Compound & Space group & Theory & Remark & Result & experiment \\
\hline
TaNi2Ru & P4/mmm & DFT (r2SCAN) & - & ρλ along the worst axis 18.4 ×10⁻¹⁶ Ω m²; current spin polarization -6 % & - \\
beta-TiBr$_{3}$ & - & r2SCAN+U+rVV10 & - & convex hull distance ΔE$_{hull}$ 20 meV/atom; mass density 4.12 g/cm³ & TiBr3 (rhombohedral, R-3): density = 4.24 g/cm³ (X-ray diffraction) \\
monoclinic Co$_{3}$IrB$_{4}$ & No. 6 & DFT (r2SCAN) & the magnetic order is undecided & largest atomic magnetic moment 0.53 Bohr magnetons; saturation magnetic polarisation J$_{s}$ 0.00 T; absolute value of the spin polarization at E$_{F}$ 0.00 %; energy of the lowest non-ferromagnetic order relative to the ferromagnetic state -5 meV per magnetic atom & - \\
orthorhombic Zr$_{3}$PdPt$_{2}$InAl$_{2}$ & No. 38 & DFT (r2SCAN) & - & elastic tensor component C$_{44}$ 74.7 GPa; elastic tensor component C$_{55}$ 87.8 GPa; elastic tensor component C$_{66}$ 90.6 GPa & - \\
MoFe3 & P4/mmm & DFT (r2SCAN) & - & imaginary dielectric function ε$_{2}$ (interband only) at 0.5 eV 73; imaginary dielectric function ε$_{2}$ (interband only) at 0.75 eV 63; imaginary dielectric function ε$_{2}$ (interband only) at 1 eV 43; imaginary dielectric function ε$_{2}$ (interband only) at 1.25 eV 36; imaginary dielectric function ε$_{2}$ (interband only) at 1.5 eV 32; imaginary dielectric function ε$_{2}$ (interband only) at 2 eV 25 & - \\
monoclinic Ba$_{2}$RhIrGa$_{6}$ & No. 12 & DFT (r2SCAN) & - & plasma energy ħω_p 1.88 eV; root-mean-square Fermi velocity 3.23 ×10⁵ m/s; electrical resistivity times electron MFP 47.4 ×10⁻¹⁶ Ω m²; lowest plasma frequency ω$_{p}$ 1.81 eV; ω$_{p}$,max 1.99 eV; product of resistivity and electron mean free path along the most favourable axis 46.4 ×10⁻¹⁶ Ω m² & - \\
tetragonal LaRhSi$_{3}$ & No. 107 & DFT-PBEsol & - & V/N 17.6 Å^3/atom & - \\
triclinic Sn$_{2}$GeF$_{6}$ & No. 2 & hybrid DFT (HSE06) & - & high-frequency dielectric constant ε$_{∞}$ 3.03; optical refractive index 1.74; optical anisotropy Δn 0.025; reflectance R (hν < E$_{g}$) 0.073; electronic dipole polarizability 15.4 Å³ per formula unit & - \\